DFT results

Formula	Space group	Case	Theory	Calculated band gap [eV]
CdAl4P4Te	R3m	+1% uniaxial strain along [11-20]	TASK	0.98